First-principles data

PBEsol on HSE06 bands+SOC run on ScAlN2 [P3m1], -4.5% biaxial strain in the (0001) plane finished: spherically averaged electron mobility μn (300 K) = 44.28 cm²/Vs, average electron mobility in the strained plane at room temperature = 64.66 cm²/Vs, electron mobility μ⊥ (perpendicular to the strained plane, T = 300 K) = 3.539 cm²/Vs, directionally averaged hole mobility at room temperature = 35.64 cm²/Vs, μp (∥ strained plane, avg., 300 K) = 36.31 cm²/Vs, hole mobility μ⊥ at room temperature (perpendicular to the strain plane) = 34.31 cm²/Vs
HSE run on RbInW2O8 (rubidium indium tungsten oxide) [No. 164] finished: calculated direct band gap = 6.43 eV, density = 4.94 g/cm3, decomposition energy (negative if stable) = -26 meV atom⁻¹
DFT-LDA run on zinc-blende CdTe [F-43m], +3% biaxial strain in the (001) plane, other dimensions held finished: calculated Eg (direct) = 0.406 eV; vs measured: unstrained CdTe (F-43m): band gap = 1.5 eV (bulk)
GGA-PBEsol run on Cr3Hf2ZrN6 (chromium hafnium zirconium nitride) [No. 38], under an applied pressure of 12 GPa finished: cell parameter a = 4.304 Å, lattice parameter b = 4.307 Å, lattice parameter c = 12.74 Å, density = 9.675 g/cm3, mean distance to the closest neighbouring atom = 2.055 Å, shortest Zr nearest-neighbour distance = 2.154 Å
r²SCAN+U run on Co1 Ge2 O6 Zn1 [No. 15] finished: formation enthalpy = -1.75 eV/atom
r²SCAN run on Ba3Nb4O13 (barium niobium oxide) [No. 139] finished: density = 5.84 g/cm3, decomposition energy (negative if stable) = 103 meV atom⁻¹, cohesive energy = 6.49 eV/atom
r²SCAN run on Ba3LaCu8P15 (barium lanthanum copper phosphide) [No. 15] finished: density = 5.20 g/cm3, decomposition energy (negative if stable) = -7 meV atom⁻¹, cohesive energy = 4.03 eV/atom
PBE force theorem run on Ti5Mn3N (titanium manganese nitride) [No. 123], transition: Néel finished: θCW (magnetic force theorem) = 751 K